DFT (PBEsol) predicts that PbTiO3 (Amm2) has a volume of the unit cell of 123.5 Å³, a number of formula units Z of 2 and a volume per atom of 12.35 Å³.